Simulation summary

HISS run on rhombohedral CsRhS2 (space group R-3m, no. 166) finished: calculated energy band gap = 2.75 eV